According to DFT (r2SCAN), cubic Sn₂Ag₃Ge₃P₆(211) (I4̄3m) (outermost layer Ge₂P₂, subsurface 2 Ag and, on the other side, outermost layer Ag, subsurface 2 Sn) has an average surface formation energy of 0.78 J/m^2 and a half the trace of the mean surface stress tensor (tensile positive) of 1.1 N/m.
At the DFT (r2SCAN) level, rhombohedral Fe₆LiGe₄(011̄2) (R3̄m) (outermost layer Li, subsurface Fe and, on the other side, outermost layer Fe, subsurface Ge) shows an average surface formation energy of 1.36 J/m^2 and a half the trace of the mean surface stress tensor (tensile positive) of 1.6 N/m.
According to DFT (r2SCAN), triclinic V₈BaO₁₆(010) (P1̄) (outermost layer Ba, subsurface 2 O and, on the other side, outermost layer 2 O, subsurface 2 V) has an average surface formation energy of 0.89 J/m^2 and a half the trace of the mean surface stress tensor (tensile positive) of -0.3 N/m.
At the DFT (r2SCAN) level, the (001) surface of Ni4FeS4 (I-42m) (ending in 1.5 Ni (out of 2 Ni) over 2 S and, on the other side, ending in 0.5 Ni (out of 2 Ni) over 2 S) shows an average surface formation energy of 0.90 J/m^2 and a half the trace of the mean surface stress tensor (tensile positive) of 0.0 N/m.
At the DFT (r2SCAN) level, tetragonal MnW₂B₂(100) (P4/mbm) (outermost layer Mn, subsurface B and, on the other side, outermost layer B, subsurface W) shows an average surface formation energy of 3.28 J/m^2 and a half the trace of the mean surface stress tensor (tensile positive) of 3.5 N/m.
At the r²SCAN+rVV10 level, hexagonal AuAgBa₂P₂(0001) (P6̄m2) (outermost layer half a layer of Ba, subsurface AgP and, on the other side, outermost layer half a layer of Ba, subsurface AuP) shows an average surface formation energy of 1.05 J/m^2 and a half the trace of the mean surface stress tensor (tensile positive) of 0.6 N/m.
At the r²SCAN+rVV10 level, tetragonal GaInAg₂Te₄(101) (I4̄) (outermost layer Ag, subsurface Te and, on the other side, outermost layer Te, subsurface Ga, Te and In) shows an average surface formation energy of 0.41 J/m^2 and a half the trace of the mean surface stress tensor (tensile positive) of 0.2 N/m.
According to DFT (r2SCAN), orthorhombic NiZr₃O(021) (Cmcm) (outermost layer Zr, subsurface O and, on the other side, outermost layer Ni, subsurface Zr) has an average surface formation energy of 2.02 J/m^2 and a half the trace of the mean surface stress tensor (tensile positive) of 1.1 N/m.